| crystal | symmetry | case | method | remark | result |
|---|---|---|---|---|---|
| Ba2Pb3O8 | C2/m | - | r2SCAN shifted to the HSE06 gap | - | refractive index at 589 nm in a direction 4° from the a axis 2.10; refractive index (589 nm, nearly ⊥ ab plane) 2.16; refractive index along the b axis at 589 nm 2.17 |
| TlPrP2S7 | P21/c | - | r2SCAN+rVV10 | - | volume per atom 24.4 Å^3/atom |
| K2Pu2HfTe6 | C2/m | - | r2SCAN+rVV10 | - | mean Bader atomic volume of potassium 22.9 Å3; mean Bader atomic volume of plutonium 23.2 Å3; mean Bader atomic volume of hafnium 15.3 Å3; mean Bader atomic volume of tellurium 49.1 Å3 |
| C18H17IO3 | P21 | - | r2SCAN+rVV10 | - | average net Bader charge per C atom 0.12 e; average net Bader charge per H atom 0.08 e; average net Bader charge per O atom -1.20 e; average net Bader charge per I atom 0.06 e |
| Ba2RhIr3Sn4 | P-4m2 | - | r2SCAN | - | absorptive part of the interband relative permittivity at 3 eV 8.4; absorptive part of the interband relative permittivity at 5 eV 6.6 |
| Tl3AsBr6 | P21/c | - | r2SCAN+rVV10 | - | bromine 4p occupation number per atom 5.3; VBM-referenced center of mass of the occupied Br 4p partial DOS -2.29 eV |
| BeP2 | I41/amd | - | HSE06 | - | volume per atom 15.5 Å^3/atom |
| YRhTe | F-43m | - | r2SCAN | - | distance to the convex hull 0.0 meV atom⁻¹; atomisation energy per atom 5.19 eV/atom; mass per unit volume 7.72 g/cm^3; SOC-corrected formation energy -1.235 eV/atom |
| S | C2/c | (100) biaxial strain, ε_∥ = +1.5%, ε_⊥ = 0 | HSE06+D3 | - | electron effective mass 1.10 m_e |
| Zn2TeSe | P-4m2 | - | r2SCAN+rVV10 shifted to the HSE06 gap | - | long-wavelength refractive index 2.62; high-frequency relative permittivity 6.85; RI at 589 nm 2.90; Δn (long-wavelength limit) 0.009; Δn(589 nm) 0.057; direct optical absorption onset E_onset at 1 μm⁻¹ 2.06 eV |
| CrCo14Ni | P4/mmm | - | r2SCAN + spin-orbit coupling | - | spin magnetization 1.51 T |
| TiNb2Ga | P4/mmm | - | r2SCAN | - | ρλ along the c-axis 13.80 10⁻¹⁶ Ω m² |
| KBa11Ru3OsH24O3F | Pm | - | r2SCAN | - | volume per atom 14.6 Å^3/atom |
| Zr4CuSnC2 | P-6m2 | - | r2SCAN | - | Zr–C nearest-neighbor distance 2.30 angstrom; Zr–Cu nearest-neighbor distance 2.79 angstrom; Zr–Sn nearest-neighbor distance 3.10 angstrom |
| Y3Ru2Zn3 | Cmcm | - | r2SCAN | - | absorptive part of the interband relative permittivity at 3 eV 13; absorptive part of the interband relative permittivity at 5 eV 5.9 |
| ThFe4P12 | Im-3 | - | PBEsol | - | mass per unit volume 5.96 g/cm^3 |
| Cu2InAlS4 | I-42m | p-type conduction | r2SCAN + spin-orbit coupling | The undoped crystal's own electrons and holes change the coefficient by 10 μV/K or more up to 10¹⁸ per cm³ at 900 K, and the second set's often at heavier doping and lower temperature too. Those values hang on the gap, and on giving electrons and holes the same relaxation time. r2SCAN usually makes a gap too narrow. HSE06 gives these bands a gap of 1.75 eV | thermopower at 900 K for a doping level of 1e+18 cm⁻³ 294 μV K⁻¹; thermopower at 900 K for a doping level of 1e+19 cm⁻³ 574 μV K⁻¹; thermopower at 900 K for a doping level of 1e+20 cm⁻³ 387 μV K⁻¹; thermopower at 900 K for a doping level of 1e+21 cm⁻³ 206 μV K⁻¹ |
| Ba5Nb2O9(O2) | C2/c | (11-1) surface plane | r2SCAN | - | surface formation energy 0.84 J/m² |
| Cs2ThBr2Cl4 | C2/m | - | r2SCAN+rVV10 shifted to the HSE06 gap | - | direct optical absorption onset E_onset at 1 μm⁻¹ 5.98 eV; calculated offset of the absorption onset above the band gap 0.17 eV; direct optical absorption onset E_onset at 10 μm⁻¹ 6.03 eV; direct absorption coefficient at 589 nm 0.00 per μm; η_max of an ideal 0.5 μm thick solar cell (direct transitions only) 0.0 % |
| Y2PdPt | Pmn21 | - | r2SCAN | - | yttrium 4d occupation number per atom 1.9; Y 4d-band center vs. E_F (occupied states) -2.50 eV; palladium 4d occupation number per atom 9.3; Pd 4d-band center vs. E_F (occupied states) -3.37 eV; platinum 5d occupation number per atom 9.0; Pt 5d-band center vs. E_F (occupied states) -3.51 eV |
| Nb2VFe | P4/mmm | - | r2SCAN | - | absorptive part of the interband relative permittivity at 3 eV 21; absorptive part of the interband relative permittivity at 5 eV 13 |
| Mn5Tl2Al | I4/mmm | - | PBEsol | not the ground state | ΔE_f 0.36 eV/atom |
| amorphous Er2Zr2O7 gate dielectric on GaN | - | - | r2SCAN with hybrid band edges | a learned potential made the glass; this method failed a lab check: barrier for electrons; 4f levels left out | conduction-band offset (Er2Zr2O7 minus GaN) 1.38 eV |
| Y2PdZn | P4/mmm | - | r2SCAN | - | bare Drude plasma energy 4.47 eV; unscreened plasma energy (minimum over polarisation directions) 4.20 eV; lowest-energy plasmon 11.98 eV; plasmonic quality factor −ε_1/ε_2 at 633 nm 0.61; solar absorptivity of the opaque material 41 %; daylight transmission at 10 nm thickness 45 % |